Simulation summary

With PBEsol+DMFT, we obtain for the (110) surface of Ti4CN3 in P2/c (7.6 Å film) an electronic specific-heat coefficient γ of 6.656 mJ/(mol K²).
As measured, P (Cmce) has a heat capacity of 21.2 J/(mol K) (black, 298 K). Calculations on black P in Cmce with r2SCAN+rVV10 yield a constant-pressure heat capacity at 300 K of 20.8 J/(mol K) and a specific heat c at T = 300 K of 0.671 J/g·K.
Calculations on Sr4P2Se in Fd-3m with r2SCAN+rVV10 yield a phonon entropy S$_{ph}$(50 K) of 39.9 J/(mol K), a phonon entropy S$_{ph}$(100 K) of 106.4 J/(mol K), a phonon entropy S$_{ph}$(200 K) of 205.8 J/(mol K), a phonon entropy S$_{ph}$(298 K) of 270.9 J/(mol K), a phonon entropy S$_{ph}$(600 K) of 389.9 J/(mol K) and a phonon entropy S$_{ph}$(1000 K) of 478.8 J/(mol K).
With PBEsol+DMFT, we obtain for RuCo$_{2}$Ag in P3m1 (under 3 GPa pressure) an electronic specific-heat coefficient γ of 62.96 mJ/(mol K²).
Calculations on Ga$_{2}$SiTe$_{5}$ in Cmc2$_{1}$ with PET-MAD, harmonic, on a structure that the potential relaxed and DFT didn't yield a MLIP ratio of the top to the bottom of the first phonon gap (1 if gapless) of 1.1, a ZPE (MLIP) of 26.1 meV per atom and a MLIP vibrational entropy S$_{vib}$ at 298 K of 331.2 J/(mol K).
Calculations on NbRu4Ge3 in I4/mmm with PBEsol+DMFT yield an electronic specific-heat coefficient γ of 17.256 mJ/(mol K²).
With r2SCAN, we obtain for Co6Ge2P in P-62m a ΔE$_{hull}$ of 81 meV per atom, an energy of cohesion of 4.51 eV per atom, a N(E$_{F}$) of 0.31 per eV per atom, a bare Sommerfeld coefficient of 6.66 mJ/(mol K²) and a calculated density of 8.53 g/cm³.
Calculations on tricopper silicide (Cu3Si) in I4/mmm with r2SCAN yield a phonon entropy S$_{ph}$(50 K) of 8.4 J/(mol K), a phonon entropy S$_{ph}$(100 K) of 35.2 J/(mol K), a phonon entropy S$_{ph}$(200 K) of 85.6 J/(mol K), a phonon entropy S$_{ph}$(298 K) of 121.2 J/(mol K), a phonon entropy S$_{ph}$(600 K) of 188.0 J/(mol K) and a phonon entropy S$_{ph}$(1000 K) of 238.4 J/(mol K).
With r2SCAN, we obtain for Ir$_{2}$GeAs in Pmc2$_{1}$ a ΔE$_{hull}$ of 45 meV per atom, an energy of cohesion of 5.58 eV per atom, a N(E$_{F}$) of 0.16 per eV per atom, a bare Sommerfeld coefficient of 1.52 mJ/(mol K²), a calculated density of 14.02 g/cm³ and a ΔH$_{f}$ (incl. SOC) of -0.301 eV per atom.
Calculations on Tm$_{2}$Al$_{3}$Si$_{2}$ in C2/m with r2SCAN yield a ΔE$_{hull}$ of 0.0 meV per atom, a N(E$_{F}$) of 0.26 per eV per atom, a bare Sommerfeld coefficient of 4.34 mJ/(mol K²) and a calculated density of 6.15 g/cm³.
With r2SCAN+rVV10, we obtain for La$_{4}$ZrAs$_{5}$ in I4 a ΔE$_{hull}$ of 56 meV per atom, an energy of cohesion of 5.50 eV per atom, a N(E$_{F}$) of 0.24 per eV per atom, a bare Sommerfeld coefficient of 5.7 mJ/(mol K²) and a calculated density of 6.24 g/cm³.
Calculations on FePd$_{2}$Te$_{6}$ in C2/m with r2SCAN+rVV10 yield a ΔE$_{hull}$ of 30 meV per atom, an energy of cohesion of 3.44 eV per atom, a N(E$_{F}$) of 0.50 per eV per atom, a bare Sommerfeld coefficient of 10.71 mJ/(mol K²), a calculated density of 7.77 g/cm³ and a ΔH$_{f}$ (incl. SOC) of -0.234 eV per atom.